Compound, Space group, Functional, Hull distance [meV/atom], E_coh per atom [eV/atom], D(EF) [per eV per atom], Bare Sommerfeld coefficient [mJ/(mol K²)], Density [g/cm³], DFT+SOC formation energy [eV/atom]
La-Zn-Sn compound La2Zn5Sn, Cmcm, DFT-r2SCAN, 1, 2.83, 0.47, 8.80, 6.96, -0.522